Q: What does DFT (r2SCAN) give for SrRh$_3$Ge$_2$ (P6/mmm, #191)?
A: The energy above the hull (EAH) is 0.0 meV per atom, the cohesive energy E$_c$ is 5.07 eV/atom, the N(E$_F$) is 0.32 per eV per atom, the band-structure Sommerfeld coefficient γ$_{band}$ is 4.56 mJ/(mol K²) and the mass density is 8.52 g/cm3.

Task: estimate the DFT (r2SCAN) result for TmHg (Pm$\bar{3}$m, #221) (remark: 4f levels left out).
Answer: energy above the hull (EAH) 0.0 meV per atom, N(E$_F$) 0.57 per eV per atom, band-structure Sommerfeld coefficient γ$_{band}$ 2.68 mJ/(mol K²), mass density 12.74 g/cm3 and formation energy with SOC -0.610 eV/atom

Q: What does DFT (r2SCAN) give for TiTa$_2$P (Cmcm, #63)?
A: The energy above the hull (EAH) is 44 meV per atom, the cohesive energy E$_c$ is 6.72 eV/atom, the N(E$_F$) is 0.48 per eV per atom, the band-structure Sommerfeld coefficient γ$_{band}$ is 4.48 mJ/(mol K²), the mass density is 11.29 g/cm3 and the formation energy with SOC is -0.732 eV/atom.

Task: estimate the r²SCAN+rVV10 result for Tl2Mn2InSe6 (C2/m).
Answer: energy above the hull (EAH) 45 meV per atom, cohesive energy E$_c$ 3.40 eV/atom, N(E$_F$) 0.32 per eV per atom, band-structure Sommerfeld coefficient γ$_{band}$ 8.4 mJ/(mol K²), mass density 6.60 g/cm3 and formation energy with SOC -0.606 eV/atom

Q: What does DFT (r2SCAN) give for CuAl$_6$Si$_2$ (P$\bar{6}$2m, #189)?
A: The energy above the hull (EAH) is 124 meV per atom, the cohesive energy E$_c$ is 3.81 eV/atom, the N(E$_F$) is 0.34 per eV per atom, the band-structure Sommerfeld coefficient γ$_{band}$ is 7.11 mJ/(mol K²) and the mass density is 3.35 g/cm3.

Task: estimate the DFT (r2SCAN) result for TiTa$_2$W$_8$ (C2/m, #12).
Answer: energy above the hull (EAH) 32 meV per atom, cohesive energy E$_c$ 7.74 eV/atom, N(E$_F$) 0.49 per eV per atom, band-structure Sommerfeld coefficient γ$_{band}$ 12.8 mJ/(mol K²), mass density 17.54 g/cm3 and formation energy with SOC -0.066 eV/atom

Q: What does DFT (r2SCAN) give for La$_2$PdGa$_3$Ge$_4$ (P$\bar{4}$m2, #115)?
A: The energy above the hull (EAH) is 108 meV per atom, the cohesive energy E$_c$ is 4.14 eV/atom, the N(E$_F$) is 0.29 per eV per atom, the band-structure Sommerfeld coefficient γ$_{band}$ is 6.8 mJ/(mol K²) and the mass density is 7.13 g/cm3.

Task: estimate the r²SCAN+rVV10 result for Ba$_3$Ca$_2$Bi$_4$ (C2/m, #12).
Answer: energy above the hull (EAH) 70 meV per atom, cohesive energy E$_c$ 3.44 eV/atom, N(E$_F$) 0.25 per eV per atom, band-structure Sommerfeld coefficient γ$_{band}$ 5.22 mJ/(mol K²), mass density 6.13 g/cm3 and formation energy with SOC -1.067 eV/atom

Task: estimate the DFT (r2SCAN) result for Ti$_3$Rh$_2$IrGa$_3$ (P$\bar{6}$2m, #189).
Answer: energy above the hull (EAH) 44 meV per atom, cohesive energy E$_c$ 5.31 eV/atom, N(E$_F$) 0.26 per eV per atom, band-structure Sommerfeld coefficient γ$_{band}$ 5.58 mJ/(mol K²), mass density 9.30 g/cm3 and formation energy with SOC -0.795 eV/atom

Task: estimate the r²SCAN+rVV10 result for KPb$_4$S$_5$ (C2/m, #12).
Answer: energy above the hull (EAH) 26 meV per atom, cohesive energy E$_c$ 3.61 eV/atom, N(E$_F$) 0.47 per eV per atom, band-structure Sommerfeld coefficient γ$_{band}$ 11.0 mJ/(mol K²), mass density 6.54 g/cm3 and formation energy with SOC -0.646 eV/atom

Q: What does DFT (r2SCAN) give for Sc$_2$Au (P$\bar{6}$2m, #189)?
A: The energy above the hull (EAH) is 68 meV per atom, the cohesive energy E$_c$ is 4.47 eV/atom, the N(E$_F$) is 0.56 per eV per atom, the band-structure Sommerfeld coefficient γ$_{band}$ is 3.96 mJ/(mol K²), the mass density is 7.36 g/cm3 and the formation energy with SOC is -0.687 eV/atom.

Task: estimate the DFT (r2SCAN) result for SrMg$_2$In$_4$Al (R$\bar{3}$m, #166).
Answer: energy above the hull (EAH) 129 meV per atom, cohesive energy E$_c$ 2.48 eV/atom, N(E$_F$) 0.40 per eV per atom, band-structure Sommerfeld coefficient γ$_{band}$ 7.52 mJ/(mol K²) and mass density 5.00 g/cm3

Task: estimate the DFT (r2SCAN) result for Rb$_2$CdPd$_3$F$_{12}$ (C2/m, #12).
Answer: energy above the hull (EAH) 67 meV per atom, cohesive energy E$_c$ 3.40 eV/atom, N(E$_F$) 0.05 per eV per atom, band-structure Sommerfeld coefficient γ$_{band}$ 2.2 mJ/(mol K²) and mass density 4.44 g/cm3

Task: estimate the DFT (r2SCAN) result for Y$_2$Pt$_4$GaGe$_3$ (P$\bar{4}$m2, #115).
Answer: energy above the hull (EAH) 4 meV per atom, cohesive energy E$_c$ 5.53 eV/atom, N(E$_F$) 0.49 per eV per atom, band-structure Sommerfeld coefficient γ$_{band}$ 11.5 mJ/(mol K²), mass density 11.27 g/cm3 and formation energy with SOC -0.967 eV/atom

Task: estimate the DFT (r2SCAN) result for ScTi$_2$Zn$_6$ (P6/mmm, #191).
Answer: energy above the hull (EAH) 47 meV per atom, cohesive energy E$_c$ 2.75 eV/atom, N(E$_F$) 0.53 per eV per atom, band-structure Sommerfeld coefficient γ$_{band}$ 11.25 mJ/(mol K²) and mass density 6.29 g/cm3

Task: estimate the r²SCAN+rVV10 result for La$_8$BiSb$_5$ (I$\bar{4}$, #82).
Answer: energy above the hull (EAH) 5 meV per atom, cohesive energy E$_c$ 4.90 eV/atom, N(E$_F$) 1.11 per eV per atom, band-structure Sommerfeld coefficient γ$_{band}$ 36.7 mJ/(mol K²), mass density 7.01 g/cm3 and formation energy with SOC -1.302 eV/atom